At the r²SCAN level, the 155Gd Mössbauer spectrum of Pb2GdAl3O8 (Pn-3m) shows a Gd isomer shift relative to the SmPd3 source of 0.60 mm/s, a Gd Mössbauer quadrupole coupling constant e²qQ of -8.30 mm/s, an electric field gradient (EFG) V_zz at gadolinium nuclei of -18.8 ×10²¹ V/m² and a η_Q(Gd) of 0.00.